ScBeAs [P6̄m2] was studied in r²SCAN+rVV10, where its conventional cell volume equals 44.97 Å³, its number of formula units Z equals 1 and its volume per atom equals 14.99 Å³. Within PET-OMat-S (machine-learned potential), Al [R3̄m] is found to have a unit-cell volume (hexagonal axes) of 148.2 Å³ and a number of atoms in the cell of 9. ZrV₂Ru₃ [P4/mmm] was studied in DFT-PBEsol, where its unit cell volume (Z = 1) equals 86.70 Å³. Within DFT-r2SCAN, CaEuBe2O4 [I-4] is found to have a cell volume V (16 atoms) of 170.7 Å³ and a volume per atom of 10.67 Å³. TiNI [P4/nmm] was studied in r²SCAN+D3(BJ), where its conventional cell volume (Z = 2) equals 116.6 Å³ and its volume per atom equals 19.43 Å³. Within PET-OMAD-S (machine-learned potential), CdZn₂Bi₂ [P3̄m1] is found to have a conventional cell volume (5 atoms) of 126.2 Å³ and a volume per atom of 25.24 Å³. Within DFT-r2SCAN, SbP₃O₉ [Cc] is found to have a cell volume of 775.3 Å³, a number of atoms in the cell of 52 and a volume per atom of 14.91 Å³. Within optB88-vdW, Hf2SnSe6 [P-31m] is found to have a volume of the unit cell of 234.1 Å³, a number of atoms in the cell of 9 and a volume per atom of 26.01 Å³.